Formula & Symmetry & Case & Method & Remark & Result & experiment \\
\hline
wurtzite gallium(III) antimonide & - & Ga-site Zn & r2SCAN+rVV10 with HSE06 band edges & - & transition level above valence band (0/-1) 0.02 eV; transition level below conduction band (0/-1) 0.72 eV & GaSb (F-43m): defect level above the valence band 0.037 eV (for Zn, acceptor), defect level above the valence band 0.024 eV (for Zn, acceptor) \\
MgBi2O6 & P42/mnm & -1% biaxial strain in the (001) plane & DFT-PBEsol & - & reflectance at 589 nm 22.06 %; refractive index at 589 nm 2.630; extinction coefficient at 589 nm 0.566; refractive index at 193 nm 2.197; extinction coefficient at 193 nm 0.723 & - \\
Bi4Cu3V2O14 & P-1 & - & DFT-r2SCAN & - & calculated least direct gap 1.46 eV; calculated band gap with spin-orbit coupling 1.37 eV & - \\
Rb2AgVSe4 & Fddd & - & DFT-r2SCAN & - & electronic permittivity by r2SCAN 4.99 & - \\
Rb2CuTaSe4 & Fddd & - & r2SCAN+rVV10 & - & elastic constant (C11) 71.2 GPa; elastic constant (C12) 16.6 GPa; elastic constant (C13) 11.5 GPa; elastic constant (C22) 28.3 GPa; elastic constant (C23) 10.2 GPa; elastic constant (C33) 33.3 GPa & - \\
Ba2MgSeO6 & Fm-3m & - & DFT-r2SCAN & - & electron density of states mass 0.34 m_e; effective density of conduction states at 300 K 5e+18 per cm³; distance to the next conduction band 4.25 eV; hole mass 2.2 m_e; hole density of states mass 7.4 m_e; effective density of valence states at 300 K 5e+20 per cm³ & - \\
CoPd7 & I4/mmm & - & DFT-r2SCAN & - & absorption of a small sphere in water (400 to 700 nm) 14 μm²/μm³; absorption of a small sphere in water (700 to 1350 nm) 2.9 μm²/μm³ & - \\
K4SI2 & I4/mmm & - & r2SCAN+rVV10 & - & electron mass (in the ab plane) 0.39 m_e; electron mass (along c) 0.46 m_e & - \\
hexagonal CdSe(11-20)/rhombohedral NaScO2(10-14) heterointerface & - & - & r2SCAN+rVV10 with HSE06 band edges & - & valence offset (film less substrate) 1.05 eV; conduction offset (film less substrate) -3.27 eV & - \\
CeNiAl & P-62m & - & DFT-r2SCAN & - & bulk modulus 97 GPa & - \\
AlGa4NP4 & R3m & -3% biaxial strain parallel to (0001) & DFT-HSE06 & - & calculated band gap 0.74 eV & - \\
non-crystalline 44.9Al2O3-55.1HfO2 (mol%) & - & - & r2SCAN+rVV10 & a learned potential made the glass & mean Born charge (Al) 2.89 e; mean Born charge (Hf) 4.66 e; mean Born charge (O) -2.12 e & - \\
TaNiGe & P-62m & - & DFT-r2SCAN & - & calculated band gap 0.00 eV & - \\
ordered Cs2.5Rb0.5Au2I & C2/m & - & DFT-HSE06 & - & volume 53.5 Å³ per atom & - \\
Tl2AlH5 & P4/mmm & - & DFT-r2SCAN & - & hole mass (harmonic mean over directions) 0.399 m_e & - \\
RbUO3 & Pm-3m & at 300 K & r2SCAN+U & - & cubic forces at classical thermal displacements percent of harmonic 15; four phonon percent of heat carrying phonons scattering 9; tunnelling percent of conductivity 3 & - \\
Si→Se substitution at the NiSi2/Si(111) interface (type A) & - & 0.49×10¹⁴ cm⁻² & DFT-r2SCAN & an idealized interface; this method failed its lab check & segregation energy (from the interior of Si) -1.11 eV; segregation energy (from the interior of NiSi2) -1.21 eV; shift of the electron barrier (doped less clean) -0.07 eV & - \\
Ca2PdCuP2 & P-6m2 & neutral O interstitial, periodic cell with 24 atoms & OFR2 & - & density of states within about 0.4 eV of the Fermi level 0.222 states/eV per atom & - \\
ordered BeGeAs0.5P1.5 & C2 & - & DFT-r2SCAN & signs depend on the cell's orientation & ions' part of the Pockels coefficient (r12) 0.28 pm/V; ions' part of the Pockels coefficient (r61) 0.32 pm/V; ions' part of the Pockels coefficient (r41) -0.09 pm/V; ions' part of the Pockels coefficient (r43) -0.16 pm/V; ions' part of the Pockels coefficient (r52) -0.17 pm/V; ions' part of the Pockels coefficient (r32) -0.22 pm/V & - \\
Ta2Ru6C & Fm-3m & - & DFT-r2SCAN & - & absorption of a small sphere in water (400 to 700 nm) 5.0 μm²/μm³; absorption of a small sphere in water (700 to 1350 nm) 4.7 μm²/μm³ & - \\
ScInSeTe2 & R3m & - & r2SCAN+D3(BJ) & - & energy relative to the R-3m order with 0% unlike pairs 9.987 meV/atom & - \\
Cu2YGaSe4 & I-42m & lattice fixed to that of Cu2InGaSe4 & DFT-r2SCAN & - & lowest optical phonon at the zone centre (negative if imaginary) 28.87 cm⁻¹ & - \\
Ge3Se & Cmcm & - & DFT-PBEsol & - & volume 19.9 Å³ per atom & - \\
ScCrCl6 & C2 & - & r2SCAN+U+rVV10 & - & net moment 0.38 μB per atom & - \\